Formula & Symmetry & Theory & Result \\
\hline
CdTe & P6$_3$/mmc & PET-MAD-S 1.6 (machine-learned potential) & cell volume (Z = 2) 114.3 Å³ \\
AuBaS$_6$ & P-1 & r²SCAN+rVV10 & cell volume 194.5 Å³; number of formula units Z 1 \\
InGaAl2Sb4 & Amm2 & DFT (PBEsol) & cell volume 484.8 Å³; number of formula units Z 2; volume per atom 30.30 Å³ \\
PbHg$_3$Li$_4$ & P4/mmm & r²SCAN+rVV10 & cell volume (Z = 1) 148.4 Å³; volume per atom 18.55 Å³ \\
TiLuO$_3$ perovskite & - & r2SCAN meta-GGA & cell volume (20 atoms) 224.2 Å³ \\
InScN$_2$ & R-3m & DFT (PBE) & cell volume (hexagonal axes) 148.0 Å³; number of formula units Z 3 \\
SnGe$_2$Si & I-42d & r²SCAN+rVV10 & cell volume 391.0 Å³; number of atoms in the cell 16; volume per atom 24.44 Å³ \\
Ge3C & P-4m2 & GFN1-xTB (tight binding) & cell volume (4 atoms) 73.11 Å³ \\
Al$_4$MoNb$_3$ & Amm2 & DFT (PBEsol) & cell volume (16 atoms) 263.7 Å³ \\
AuIn$_3$ & Fm-3m & DFT (PBEsol) & cell volume (Z = 4) 364.4 Å³ \\
HfRb$_2$Br$_6$ & P-3m1 & r²SCAN+rVV10 & cell volume (Z = 1) 292.6 Å³; volume per atom 32.51 Å³ \\
YSiGeNbO$_8$ & I-4m2 & DFT (PBE) & cell volume 283.5 Å³; number of atoms in the cell 24 \\
Sn$_4$RuMn & I422 & HSE06 hybrid DFT & cell volume 241.3 Å³; number of atoms in the cell 12; volume per atom 20.11 Å³ \\
Al$_5$BeIr$_8$Cs$_2$Ge$_2$ & I4/mmm & r²SCAN+rVV10 & cell volume 631.4 Å³; number of atoms in the cell 36; volume per atom 17.54 Å³ \\
C22H30CdCl2N10O6S2 & P-1 & r²SCAN+rVV10 & cell volume (73 atoms) 743.9 Å³ \\
AlZn$_2$AgTe$_4$ & I-42m & r²SCAN+rVV10 & cell volume (Z = 2) 467.7 Å³; volume per atom 29.23 Å³ \\
CuNiTi & I4mm & HSE06 hybrid DFT & cell volume 76.13 Å³; number of formula units Z 2 \\
SnZnLi$_2$S$_4$ & I-4 & SevenNet-0 (machine-learned potential) & cell volume (16 atoms) 349.9 Å³ \\
InPdPt & C2/m & PET-OMat-S (machine-learned potential) & cell volume (Z = 4) 204.7 Å³ \\
SnIn$_3$Au$_2$ & P-4m2 & HISS & cell volume (6 atoms) 142.5 Å³ \\
Ti10TaNb & C2/m & r2SCAN meta-GGA & cell volume 418.9 Å³; number of atoms in the cell 24; volume per atom 17.45 Å³ \\
CdAg$_2$SiTe$_2$S$_2$ & C2 & r²SCAN+rVV10 & cell volume (16 atoms) 414.6 Å³ \\
LiNiMn2O6 & R3 & r²SCAN+U & cell volume (hexagonal axes) 273.9 Å³; number of formula units Z 3 \\
SbAsO$_4$ & I4$_1$/a & HSE06 hybrid DFT & cell volume (Z = 4) 290.1 Å³ \\